Computed values

At the r2SCAN level, UNiC2 [P4/nmm] shows a U local moment of 1.01 μB and a Ni local moment of 0.56 μB.
At the r2SCAN level, Pb2ZnNpS5 [Cmc21] shows a Np local moment of 2.94 μB.
According to r2SCAN, Ti2FeRu4RhB2 [P2/m] has a Rh local moment of 0.22 μB.
At the r2SCAN level, Sc6RhSe2 [P-62m] shows a Rh local moment of 0.06 μB.